Calculated properties

Formula, Symmetry, Theory, "Computed smallest direct band-gap energy Eg,dir [eV]"
Cs5TcO4Cl2, Amm2, HSE06, 2.78